First-principles data

r2SCAN meta-GGA gives Al in place of Ge or Si at the interface of SiO2 on Si0.75Ge0.25(001) (1.66×10¹⁴ per cm²) (remark: includes band bending; an idealized interface; this method failed its lab check) a dopant-induced potential step at the SiO2/Si0.75Ge0.25 interface (positive when SiO2 bands rise relative to Si0.75Ge0.25) of 0.77 eV.